Calculated properties

NiPS3 (C2/m)
functional: r²SCAN+rVV10
volume of the unit cell: 368.9 Å³
number of atoms in the cell: 20

Pd4AgAu2 (C2/c)
functional: r2SCAN meta-GGA
volume of the conventional unit cell (Z = 4): 448.0 Å³

MnV2Er3Ge6 (Cmmm)
functional: DFT (PBE)
unit cell volume: 864.5 Å³
number of formula units Z: 4

NbTaIrO7 (Pna21)
functional: r²SCAN+rVV10
unit cell volume (Z = 4): 460.4 Å³

ruthenium monoboride (P63/mmc)
functional: r2SCAN meta-GGA
cell volume V (4 atoms): 40.63 Å³
volume per atom: 10.16 Å³

C18H16O2 (P21/c)
functional: r²SCAN+rVV10
unit-cell volume: 625.0 Å³
number of atoms in the cell: 72

Bi2AuHgAs2 (Pm)
functional: r2SCAN meta-GGA
cell volume V (6 atoms): 155.6 Å³

HfSSe (P2/m)
functional: PET-OMAD-S+D3(BJ) (machine-learned potential)
conventional cell volume (6 atoms): 128.8 Å³

rock-salt PbSe (Fm-3m)
functional: r²SCAN+rVV10
cell volume V (8 atoms): 231.4 Å³

YIF2 (P-3m1)
functional: r²SCAN+rVV10
cell volume (Z = 1): 83.44 Å³
volume per atom: 20.86 Å³

V3B2 (P4/mbm)
functional: r2SCAN meta-GGA
unit-cell volume: 97.70 Å³
number of atoms in the cell: 10

hexagonal gallium nitride
functional: DFT (PBEsol)
unit cell volume (4 atoms): 45.49 Å³